Simulation summary

compound  space group  system  functional  result
FeCo2Pt  P4mm  neutral C interstitial (C_i), 32-atom host supercell  DFT-r2SCAN  density of states within about 0.4 eV of the Fermi level 0.754 states/eV per atom; spin polarisation near the Fermi level -62.33 %; net spin moment of the cell 53.9 μB; largest spin moment on one atom 3.021 μB
YCuAs2  C2/m  -  MS1  density of states within about 0.4 eV of the Fermi level 0.194 states/eV per atom
Ga3Al3NAs5  Pm  neutral Ga-on-Al antisite defect (Ga_Al) (next to 1 N), 24-atom host supercell  r2SCAN+D3(BJ)  density of states within about 0.4 eV of the Fermi level 0.017 states/eV per atom
Ir7Al  Fm-3m  -  r2SCAN+SOC  density of states within about 0.4 eV of the Fermi level 0.781 states/eV per atom
Ti2AgCuAl2  Amm2  -  DFT-PBEsol  density of states within about 0.4 eV of the Fermi level 0.823 states/eV per atom; spin polarisation near the Fermi level -5.54 %; largest spin moment on one atom 0.957 μB
Ti3Ni4  R-3  Hf dopant on a Ti site (Hf_Ti), substitution level 1/12  DFT-r2SCAN  density of states within about 0.4 eV of the Fermi level 0.750 states/eV per atom
Ca4Co3Ir3Pb2  R-3m  +2% biaxial strain in the (0001) plane  vdW-DF  density of states within about 0.4 eV of the Fermi level 0.995 states/eV per atom; spin polarisation near the Fermi level -39.68 %; largest spin moment on one atom 1.383 μB
MgAu6In  P-6m2  neutral O interstitial (O_i), 24-atom host supercell  DFT-HSE06  density of states within about 0.4 eV of the Fermi level 0.225 states/eV per atom